Computed values

[PBEsol] Zr7P4 in C2/m: Δ_SC = 0.034 meV, λ_L = 110 nm, coherence length = 980 nm, electronic specific heat coefficient γ including electron-phonon enhancement = 21 mJ/(K² mol of formula units), density of states at the Fermi level for both spins = 0.59 per eV per atom, Drude plasma energy = 2.0 eV
[r2SCAN] ThCo in Cmcm: Δ_SC = 0.073 meV, λ_L = 44 nm, coherence length = 1100 nm, electronic specific heat coefficient γ including electron-phonon enhancement = 4.6 mJ/(K² mol of formula units), density of states at the Fermi level for both spins = 0.67 per eV per atom, Drude plasma energy = 5.4 eV
[r2SCAN] La7Rh3 in P6_3mc: Δ_SC = 0.58 meV, relative width of the superconducting gap distribution = 16 %, λ_L = 140 nm, coherence length = 41 nm, electronic specific heat coefficient γ including electron-phonon enhancement = 42 mJ/(K² mol of formula units), density of states at the Fermi level for both spins = 0.96 per eV per atom
[r2SCAN] Pd3Te2 in Cmcm: Δ_SC = 0.46 meV, relative width of the superconducting gap distribution = 48 %, λ_L = 54 nm, coherence length = 150 nm, electronic specific heat coefficient γ including electron-phonon enhancement = 11 mJ/(K² mol of formula units), density of states at the Fermi level for both spins = 0.52 per eV per atom
[r2SCAN] Mo8P5 in Pm: Δ_SC = 0.46 meV, relative width of the superconducting gap distribution = 73 %, λ_L = 85 nm, coherence length = 83 nm, electronic specific heat coefficient γ including electron-phonon enhancement = 27 mJ/(K² mol of formula units), density of states at the Fermi level for both spins = 0.55 per eV per atom